Compound  Symmetry  Case  experiment  Method  Result
LaCoNiAs2  I-4m2  -  -  r2SCAN, quasi-harmonic to first order, at constant pressure, with the electrons' part, if any  heat capacity at constant pressure at room temperature (r2SCAN) 121.5 J/(mol K)
CoNi2Cu  R-3m  -  -  PBEsol+DMFT  electronic specific heat coefficient Cel/T 49.52 mJ/(mol K²)
α-Ti  P63/mmc  -  Sommerfeld coefficient 3.3 mJ/(mol K²) (α, A3)  PBEsol+DMFT  electronic specific heat coefficient Cel/T 2.693 mJ/(mol K²)
AlB2-type niobium diboride (NbB2)  P6/mmm  +2.4% (10-10) biaxial strain  unstrained NbB2 (P6/mmm): Sommerfeld coefficient 2.361 mJ/(mol K²)  PBEsol+DMFT  electronic specific heat coefficient Cel/T 2.802 mJ/(mol K²)
Sr3MgIn12  P4/mmm  -  -  DFT-r2SCAN  energy above the convex hull 82 meV per atom; cohesion energy 2.56 eV/atom; N(EF) 0.39 per eV per atom; bare electronic specific heat coefficient γ 14.9 mJ/(mol K²); volumetric mass density 6.27 g/cm3
Ta2NiRh  I4/mmm  -  -  DFT-r2SCAN  energy above the convex hull 94 meV per atom; cohesion energy 6.82 eV/atom; N(EF) 0.70 per eV per atom; bare electronic specific heat coefficient γ 6.60 mJ/(mol K²); volumetric mass density 14.64 g/cm3; energy of formation including the spin-orbit interaction -0.317 eV/atom
hexagonal potassium bismuthide (K3Bi)  P6_3/mmc  -  standard entropy 198 J/(mol K) (298 K)  PET-OMAD-S (machine-learned potential)  S at 298.15 K 213.96 J/(mol K)
Ti5Sn3B  P6_3/mcm  -  -  DFT-r2SCAN  energy above the convex hull 0.0 meV per atom; cohesion energy 4.92 eV/atom; N(EF) 0.73 per eV per atom; bare electronic specific heat coefficient γ 15.57 mJ/(mol K²); volumetric mass density 6.55 g/cm3; energy of formation including the spin-orbit interaction -0.540 eV/atom
LaYCo2  Amm2  -  -  PBEsol+DMFT  electronic specific heat coefficient Cel/T 37.180 mJ/(mol K²)
BaTe3  Pmm2  -  -  r2SCAN+rVV10  energy above the convex hull 66 meV per atom; cohesion energy 3.45 eV/atom; N(EF) 0.18 per eV per atom; bare electronic specific heat coefficient γ 1.68 mJ/(mol K²); volumetric mass density 5.80 g/cm3; energy of formation including the spin-orbit interaction -1.015 eV/atom
antiperovskite K3OI  -  -  -  r2SCAN, quasi-harmonic to first order, at constant pressure, with the electrons' part, if any  heat capacity at constant pressure at room temperature (r2SCAN) 124.5 J/(mol K)
Nb2SeS3  P3m1  -  -  r2SCAN+rVV10  energy above the convex hull 11 meV per atom; cohesion energy 5.41 eV/atom; N(EF) 0.44 per eV per atom; bare electronic specific heat coefficient γ 6.24 mJ/(mol K²); volumetric mass density 4.94 g/cm3